DFT results

Within r2SCAN with HSE06 band edges, a V_O center in Hf₃GeO₈ [P4̄3m, cubic] (4e site at (0.7, 0.7, 0.7), most favorable growth conditions for the defect) (remark: further charges may be stable) is found to have a defect formation energy of the +2 charge state for EF at the valence band edge of -3.94 eV, a defect formation energy of the +1 charge state for EF at the valence band edge of -0.81 eV and a defect formation energy of the 0 charge state for EF at the valence band edge of 1.67 eV.
Within r2SCAN with HSE06 band edges, Ti vacancy in BaTiO3 [Amm2] (in the growth that favours it most) (remark: By its imaginary polar vibration the perfect crystal would distort at 0 K, and these numbers are for the undistorted form) is found to have a defect formation energy of the +4 charge state for EF at the valence band edge of 2.20 eV, a defect formation energy of the +1 charge state for EF at the valence band edge of 3.40 eV, a defect formation energy of the -1 charge state for EF at the valence band edge of 5.84 eV, a defect formation energy of the -2 charge state for EF at the valence band edge of 7.76 eV and a defect formation energy of the -4 charge state for EF at the valence band edge of 9.05 eV.
A Cl_O center in zircon-type VLuO₄ (optimal growth conditions for forming the defect) was studied in r2SCAN with HSE06 band edges (remark: further charges may be stable), where its defect formation energy of the 0 charge state for EF at the valence band edge equals 2.31 eV.
Within r2SCAN with HSE06 band edges, an Ag_La center in AgLa₃SiS₇ [P6₃, hexagonal] (optimal growth conditions for forming the defect) is found to have a defect formation energy of the -1 charge state for EF at the valence band edge of 2.71 eV and a defect formation energy of the -2 charge state for EF at the valence band edge of 3.79 eV.
Within r2SCAN with HSE06 band edges, vanadium incorporated on the zinc sublattice in ZnYPO [R3̄m, rhombohedral] (optimal growth conditions for forming the defect) is found to have a defect formation energy of the +2 charge state for EF at the valence band edge of 0.42 eV, a defect formation energy of the +1 charge state for EF at the valence band edge of 0.43 eV, a defect formation energy of the 0 charge state for EF at the valence band edge of 1.23 eV, a defect formation energy of the -1 charge state for EF at the valence band edge of 2.69 eV and a defect formation energy of the -2 charge state for EF at the valence band edge of 4.50 eV.
A V_Pb center in TiPbO₃ [C2/c, monoclinic] (optimal growth conditions for forming the defect) was studied in r2SCAN with HSE06 band edges (remark: further charges may be stable), where its defect formation energy of the +2 charge state for EF at the valence band edge equals 1.25 eV, its defect formation energy of the +1 charge state for EF at the valence band edge equals 2.51 eV, its defect formation energy of the 0 charge state for EF at the valence band edge equals 3.07 eV and its defect formation energy of the -2 charge state for EF at the valence band edge equals 4.88 eV.
Within r2SCAN+rVV10 with HSE06 band edges, Li on Pb's site in rock-salt PbSe [Fm-3m] (in the growth that favours it most) is found to have a defect formation energy of the 0 charge state for EF at the valence band edge of 0.27 eV and a defect formation energy of the -1 charge state for EF at the valence band edge of 0.27 eV.
Within r2SCAN with HSE06 band edges, a V_O center in pyrochlore-type Sc₂Si₂O₇ (48f site at (0.43, 0.12, 0.12), most favorable growth conditions for the defect) (remark: further charges may be stable) is found to have a defect formation energy of the +2 charge state for EF at the valence band edge of -5.85 eV, a defect formation energy of the +1 charge state for EF at the valence band edge of -1.78 eV and a defect formation energy of the 0 charge state for EF at the valence band edge of 2.30 eV.
Within r2SCAN with HSE06 band edges, Ag vacancy in Ag2Ta4O11 [R-3c] (in equilibrium with the phases into which the crystal would decompose) (remark: further charges may be stable) is found to have a defect formation energy of the -1 charge state for EF at the valence band edge of 2.02 eV.
Within r2SCAN+rVV10 with HSE06 band edges, V on La's site in rock-salt LaP [Fm-3m] (in the growth that favours it most) (remark: further charges may be stable) is found to have a defect formation energy of the +2 charge state for EF at the valence band edge of 2.51 eV and a defect formation energy of the +1 charge state for EF at the valence band edge of 2.56 eV.
A V_O center in ordered Mg₀.₂₅Cd₀.₅Zn₀.₂₅O [Imma, orthorhombic] (8i site at (0.23, 0.25, 0.49), under the growth conditions most favorable for the defect) was studied in r2SCAN with HSE06 band edges (remark: further charges may be stable), where its defect formation energy of the +2 charge state for EF at the valence band edge equals -2.39 eV, its defect formation energy of the +1 charge state for EF at the valence band edge equals -0.66 eV and its defect formation energy of the 0 charge state for EF at the valence band edge equals 1.18 eV.
A V_Hf center in HfScCuSe₄ [Imma, orthorhombic] (optimal growth conditions for forming the defect) was studied in r2SCAN with HSE06 band edges, where its defect formation energy of the +2 charge state for EF at the valence band edge equals 2.75 eV, its defect formation energy of the 0 charge state for EF at the valence band edge equals 2.84 eV and its defect formation energy of the -4 charge state for EF at the valence band edge equals 4.01 eV.
A V_Sb center in arsenopyrite-type RuSbTe [P2₁/c, monoclinic] (optimal growth conditions for forming the defect) was studied in r2SCAN with HSE06 band edges, where its defect formation energy of the -1 charge state for EF at the valence band edge equals 3.36 eV.
Within r2SCAN with HSE06 band edges, a S_P center in LaSi₂P₆ [Cmc2₁, orthorhombic] (8b (0.21 0.12 0.04), allowed μi giving the lowest defect E_form) is found to have a defect formation energy of the +1 charge state for EF at the valence band edge of 0.32 eV and a defect formation energy of the -1 charge state for EF at the valence band edge of 2.85 eV.
Within r2SCAN with HSE06 band edges, a Si_B center in Ca₄LaO₁₀B₃ [Cm, monoclinic] (4b (0.31 0.2 0.76), allowed μi giving the lowest defect E_form) is found to have a defect formation energy of the +1 charge state for EF at the valence band edge of -2.29 eV and a defect formation energy of the -1 charge state for EF at the valence band edge of 6.65 eV.
A Teᵢ center in ScSb₃Te₆ [R3̄m, rhombohedral] (optimal growth conditions for forming the defect) was studied in r2SCAN+rVV10 with HSE06 band edges, where its defect formation energy of the +3 charge state for EF at the valence band edge equals 1.52 eV, its defect formation energy of the +2 charge state for EF at the valence band edge equals 1.40 eV, its defect formation energy of the +1 charge state for EF at the valence band edge equals 1.72 eV, its defect formation energy of the 0 charge state for EF at the valence band edge equals 1.81 eV and its defect formation energy of the -2 charge state for EF at the valence band edge equals 4.08 eV.
Within r2SCAN with HSE06 band edges, a V_O center in alpha-Ga₄GeO₈ (4i site at (0.35, 0, 0.54), under the growth conditions most favorable for the defect) is found to have a defect formation energy of the +2 charge state for EF at the valence band edge of -3.89 eV.
A V_Pt center in PtNa₂H₆ [Fm3̄m, cubic] (in equilibrium with the host's decomposition products) was studied in r2SCAN with HSE06 band edges, where its defect formation energy of the +2 charge state for EF at the valence band edge equals -3.59 eV, its defect formation energy of the +1 charge state for EF at the valence band edge equals -0.18 eV, its defect formation energy of the 0 charge state for EF at the valence band edge equals 3.26 eV and its defect formation energy of the -2 charge state for EF at the valence band edge equals 13.45 eV.
A Mg_Cu center in chalcopyrite CuBS₂ (optimal growth conditions for forming the defect) was studied in r2SCAN with HSE06 band edges, where its defect formation energy of the +1 charge state for EF at the valence band edge equals 0.35 eV.
A F_O center in columbite TiO₂ (optimal growth conditions for forming the defect) was studied in r2SCAN with HSE06 band edges (remark: further charges may be stable), where its defect formation energy of the +1 charge state for EF at the valence band edge equals -3.35 eV and its defect formation energy of the 0 charge state for EF at the valence band edge equals 0.43 eV.
A Be_B center in BaSb₂B₂O₇ [R32, rhombohedral] (optimal growth conditions for forming the defect) was studied in r2SCAN with HSE06 band edges (remark: further charges may be stable), where its defect formation energy of the 0 charge state for EF at the valence band edge equals 2.03 eV and its defect formation energy of the -1 charge state for EF at the valence band edge equals 2.81 eV.
Within r2SCAN+rVV10 with HSE06 band edges, a Te_Cd center in Cd₃Te₂Se [Cc, monoclinic] (Wyckoff position 4a at (0.0, 0.24, 0.52), chemical potentials most favourable to the defect) is found to have a defect formation energy of the +2 charge state for EF at the valence band edge of 0.91 eV, a defect formation energy of the +1 charge state for EF at the valence band edge of 1.04 eV, a defect formation energy of the 0 charge state for EF at the valence band edge of 1.67 eV, a defect formation energy of the -1 charge state for EF at the valence band edge of 2.95 eV and a defect formation energy of the -2 charge state for EF at the valence band edge of 4.34 eV.
Within r2SCAN+rVV10 with HSE06 band edges, a Te_In center in InBiTe₂ [R3m, rhombohedral] (optimal growth conditions for forming the defect) (remark: further charges may be stable; The perfect crystal gains by a distortion that a defect or a carrier set off in another calculation, so it is probably unstable at 0 K, and these numbers are for the undistorted form) is found to have a defect formation energy of the +1 charge state for EF at the valence band edge of 0.80 eV and a defect formation energy of the 0 charge state for EF at the valence band edge of 0.94 eV.
Within r2SCAN+rVV10 with HSE06 band edges, a V_Rb center in PaRbS₃ [Pm3̄m, cubic] (optimal growth conditions for forming the defect) (remark: further charges may be stable) is found to have a defect formation energy of the +1 charge state for EF at the valence band edge of 1.94 eV and a defect formation energy of the -1 charge state for EF at the valence band edge of 1.99 eV.
A S_F center in YOF [Pnma, orthorhombic] (optimal growth conditions for forming the defect) was studied in r2SCAN with HSE06 band edges (remark: further charges may be stable), where its defect formation energy of the +3 charge state for EF at the valence band edge equals -2.48 eV, its defect formation energy of the 0 charge state for EF at the valence band edge equals 2.67 eV and its defect formation energy of the -1 charge state for EF at the valence band edge equals 4.59 eV.
Within r2SCAN with HSE06 band edges, interstitial vanadium in ilmenite-type VCuO₃ [R3̄, rhombohedral] (optimal growth conditions for forming the defect) (remark: further charges may be stable) is found to have a defect formation energy of the -1 charge state for EF at the valence band edge of 4.65 eV, a defect formation energy of the -2 charge state for EF at the valence band edge of 5.95 eV and a defect formation energy of the -3 charge state for EF at the valence band edge of 6.99 eV.
A Ge_As center in FeSi₄As₄ [P1, triclinic] (Wyckoff position 1a at (0.33, 0.23, 0.77), chemical potentials most favourable to the defect) was studied in r2SCAN with HSE06 band edges (remark: further charges may be stable), where its defect formation energy of the 0 charge state for EF at the valence band edge equals 0.94 eV and its defect formation energy of the -1 charge state for EF at the valence band edge equals 1.79 eV.
Within r2SCAN with HSE06 band edges, a Gaᵢ center in AlGa₂N₃ [Imm2, orthorhombic] (optimal growth conditions for forming the defect) is found to have a defect formation energy of the +2 charge state for EF at the valence band edge of 3.18 eV, a defect formation energy of the +1 charge state for EF at the valence band edge of 5.77 eV, a defect formation energy of the 0 charge state for EF at the valence band edge of 9.24 eV, a defect formation energy of the -1 charge state for EF at the valence band edge of 13.00 eV and a defect formation energy of the -2 charge state for EF at the valence band edge of 17.43 eV.
A N_S center in CdAg₂SiSe₂S₂ [C2, monoclinic] (optimal growth conditions for forming the defect) was studied in r2SCAN with HSE06 band edges, where its defect formation energy of the +1 charge state for EF at the valence band edge equals 3.54 eV, its defect formation energy of the 0 charge state for EF at the valence band edge equals 2.85 eV and its defect formation energy of the -1 charge state for EF at the valence band edge equals 3.53 eV.
A Poᵢ center in LaHPo [P6̄m2, hexagonal] (optimal growth conditions for forming the defect) was studied in r2SCAN with HSE06 band edges (remark: further charges may be stable), where its defect formation energy of the -2 charge state for EF at the valence band edge equals 9.97 eV.
A Moᵢ center in 3R-MoTe₂ (optimal growth conditions for forming the defect) was studied in r2SCAN+rVV10 with HSE06 band edges (remark: further charges may be stable), where its defect formation energy of the +4 charge state for EF at the valence band edge equals 2.81 eV, its defect formation energy of the +3 charge state for EF at the valence band edge equals 2.54 eV, its defect formation energy of the +2 charge state for EF at the valence band edge equals 2.49 eV, its defect formation energy of the +1 charge state for EF at the valence band edge equals 2.86 eV and its defect formation energy of the 0 charge state for EF at the valence band edge equals 4.04 eV.
Within r2SCAN with HSE06 band edges, a F_O center in AlInO₃ [P6₃/mmc, hexagonal] (Wyckoff position 4f (1/3, 2/3, 0.09), most favorable growth conditions for the defect) is found to have a defect formation energy of the +1 charge state for EF at the valence band edge of -2.43 eV and a defect formation energy of the 0 charge state for EF at the valence band edge of 1.58 eV.